First-principles data

With DFT-r2SCAN, we obtain for LiPb2 (space group I4_1/amd) a net moment of 0.00 μB/formula unit. Calculations on Hf2Mo3Ge4 (space group P21/c) with DFT-PBE yield a net moment of 0.00 μB/formula unit. With r2SCAN+rVV10, we obtain for Li2BeF4 (space group Fd-3m) a net moment of 0.00 μB/formula unit. Calculations on RhSbAs (space group P2_1/c) with r2SCAN+rVV10 yield a net moment of 0.00 μB/formula unit. Calculations on Cs2NaGaBi2 (space group Ibam) with DFT-PBE yield a net moment of 0.00 μB/formula unit. With TASK, we obtain for La2Mn2O3Te2 (space group Immm) a net moment of 0.00 μB/formula unit. Calculations on Cu3O2(AsO4) (space group Cmc2_1) with DFT-r2SCAN yield a net moment of 0.00 μB/formula unit. Calculations on Fe2Si (space group P-3m1) with HISS (remark: other calculations of this phase find no net moment) yield a net moment of 5.05 μB/formula unit.